When orthorhombic InPdTi [No. 63] (keeping the HfPdIn lattice) is calculated with HSE06 hybrid DFT, the near-Fermi-level density of states (DOS, window half-width ≈ 0.2 eV) is 0.441 states/eV per atom, the spin polarization near the Fermi level is -5.28 % and the largest single-site spin moment (m_max) is 0.817 μ_B.
When tetragonal RuCo₂Si₂ [No. 139] ((001) biaxial strain, ε = -1%) is calculated with DFT (PBEsol), the near-Fermi-level density of states (DOS, window half-width ≈ 0.2 eV) is 1.177 states/eV per atom, the strain energy is 1.440 meV/atom and the average in-plane normal stress (+ tensile, − compressive) is -2.068 GPa.